Computed values

Compound & Space group & Theory & Result \\
\hline
rhombohedral MgZnSe₂ & R3m & GAM & conventional cell volume (hexagonal axes) 314.5 Å³; number of formula units Z 3 \\
trigonal NbWHfC₃ & P3m1 & BEEF-vdW & unit cell volume 85.88 Å³; number of atoms in the cell 6 \\
Sr2OPo & P4/nmm & HSE06 hybrid DFT & conventional cell volume (8 atoms) 225.4 Å³ \\
AgH4WNTe4 & I-4 & MACE-MPA-0+D3(BJ) (machine-learned potential) & volume of the unit cell 449.4 Å³; number of formula units Z 2 \\
orthorhombic SiGe & Imm2 & GFN1-xTB (tight binding) & unit-cell volume 462.6 Å³; number of atoms in the cell 20 \\
tetragonal ZnCd₂HgS₄ & P4̄2m & r2SCAN meta-GGA & unit cell volume 191.5 Å³; number of formula units Z 1 \\
monoclinic YWAs₃ & P2₁/m & WC & cell volume V 293.8 Å³; number of atoms in the cell 10 \\
triclinic PbTh(PO₄)₂ & P1̄ & r2SCAN meta-GGA & unit cell volume 307.0 Å³; number of formula units Z 2 \\
tetragonal CaPd₂As₄ & I4/mmm & DFT (PBEsol) & cell volume (Z = 2) 311.7 Å³; volume per atom 22.26 Å³ \\
tetragonal SrCu₂Si₂ & I4/mmm & r2SCAN meta-GGA & conventional cell volume (10 atoms) 172.5 Å³ \\
monoclinic AlMoO₃ & P2₁/m & r2SCAN+U+rVV10 & volume of the unit cell 117.7 Å³; number of formula units Z 2 \\
tetragonal KAgSe & P4/nmm & vdW-DF & cell volume (6 atoms) 168.4 Å³; volume per atom 28.07 Å³ \\
RuIrO4 & I41md & MS-PBEl & volume of the unit cell 256.3 Å³; number of formula units Z 4; volume per atom 10.68 Å³ \\
hexagonal Sc₂NbB₆ & P6/mmm & OFR2 & volume of the unit cell 86.33 Å³; number of atoms in the cell 9; volume per atom 9.592 Å³ \\
trigonal RhPd₂ & P3̄m1 & MACE-MPA-0 (machine-learned potential) & cell volume V (Z = 1) 45.09 Å³; volume per atom 15.03 Å³ \\
tetragonal K₂YScTe₈ & P422 & DFT (PBEsol) & unit-cell volume (12 atoms) 384.9 Å³ \\